| formula | symmetry | method | result |
|---|---|---|---|
| NiCr2Ti3(PO4)6 | P1 | HSE06 hybrid DFT | calculated band gap 1.88 eV |
| Pt5Ag | P-62m | HSE06 hybrid DFT | volume 15.5 Å³/atom |